With r2SCAN+rVV10, we obtain for Ge4Sb2Se7 in R-3m a cell volume V (hexagonal axes, 39 atoms) of 934.7 Å³ and a volume per atom of 23.97 Å³.
Calculations on Li4Sr4Bi3Sb in I4mm with PBEsol yield a cell volume V (Z = 2) of 673.8 Å³ and a volume per atom of 28.08 Å³.
Calculations on In2PN in P-4m2 with PBEsol yield a cell volume V of 80.08 Å³ and a number of formula units Z of 1.
Calculations on FeMgIn3 in Pm-3m with PET-OMat-S (machine-learned potential) (remark: not the ground state) yield a cell volume V of 125.6 Å³ and a number of atoms in the cell of 5.
Calculations on LiTaO3 in P6322 with PBE yield a cell volume V (10 atoms) of 100.6 Å³.
Calculations on LiSm2YTe5 in Immm with r2SCAN yield a cell volume V (Z = 2) of 691.0 Å³.
Calculations on RbPuSiSe4 in P-1 with r2SCAN+rVV10 yield a cell volume V of 407.1 Å³ and a number of formula units Z of 2.
Calculations on NaO in C2/m with PBEsol+D3 yield a cell volume V of 106.6 Å³ and a number of atoms in the cell of 8.
With PBE, we obtain for ScInGa2N4 in R3m a cell volume V (hexagonal axes, 24 atoms) of 263.8 Å³.
With r2SCAN, we obtain for Sr8Mg in I4/mmm a cell volume V (18 atoms) of 924.8 Å³.
Calculations on LiSr2AuO4 in P4/mmm with r2SCAN yield a cell volume V of 111.8 Å³, a number of atoms in the cell of 8 and a volume per atom of 13.97 Å³.
Calculations on Co3Ge2 in P-6m2 with PET-OMat-S (machine-learned potential) yield a cell volume V of 65.04 Å³, a number of atoms in the cell of 5 and a volume per atom of 13.01 Å³.
Calculations on MgSi(PO4)2 in C2/m with r2SCAN yield a cell volume V (24 atoms) of 239.3 Å³.
With r2SCAN, we obtain for TiCoNi2Al2 in Amm2 a cell volume V (12 atoms) of 148.0 Å³.
Calculations on PaZr2 in P6/mmm with r2SCAN+rVV10 yield a cell volume V of 72.21 Å³, a number of formula units Z of 1 and a volume per atom of 24.07 Å³.
With r2SCAN, we obtain for Nb2FeCo9 in P4/mmm a cell volume V (Z = 1) of 140.3 Å³.
Calculations on VFeIrNi in P-1 with r2SCAN (remark: doubtful) yield a cell volume V of 49.66 Å³ and a number of atoms in the cell of 4.
Calculations on Hf2Al2C3 in C2/m with MACE-MPA-0 (machine-learned potential) yield a cell volume V of 178.5 Å³ and a number of atoms in the cell of 14.
With PBEsol, we obtain for Hf3Sn in P63/mmc a cell volume V (8 atoms) of 167.4 Å³.
With r2SCAN, we obtain for AlZr3GeSiSe3 in P-4m2 a cell volume V of 344.2 Å³ and a number of atoms in the cell of 18.
With PBE, we obtain for In2Ga2AlSb5 in Imm2 a cell volume V (20 atoms) of 650.7 Å³.
With r2SCAN, we obtain for Pb6SeTe5 in C2/m a cell volume V of 815.3 Å³ and a number of atoms in the cell of 24.
Calculations on Ti3P2S3 in P-62m with PBE yield a cell volume V (8 atoms) of 135.4 Å³.
With r2SCAN+rVV10, we obtain for P4S6 in P21/c a cell volume V (40 atoms) of 938.4 Å³.
Calculations on Zn3InAlSe6 in R3 with PBEsol yield a cell volume V (hexagonal axes) of 797.5 Å³, a number of formula units Z of 3 and a volume per atom of 24.17 Å³.
With PBEsol+D3(BJ), we obtain for KHI2 in I4/mcm a cell volume V (16 atoms) of 496.4 Å³ and a volume per atom of 31.02 Å³.
With r2SCAN, we obtain for CsErS2 in R-3m a cell volume V (hexagonal axes) of 341.3 Å³, a number of atoms in the cell of 12 and a volume per atom of 28.44 Å³.
Calculations on MnCoSi2 in P21 with r2SCAN+rVV10 yield a cell volume V (Z = 2) of 88.32 Å³.
With r2SCAN+rVV10, we obtain for FeAl31Bi16P16 in C2 a cell volume V (128 atoms) of 3242 Å³.
Calculations on Zn3WN4 in I-42m with r2SCAN yield a cell volume V (16 atoms) of 193.0 Å³.
Calculations on LaBr2Cl in Cmcm with HISS yield a cell volume V (16 atoms) of 529.4 Å³.
Calculations on 2H-MoTe2 in P63/mmc with rev-vdW-DF2 yield a cell volume V (6 atoms) of 153.9 Å³.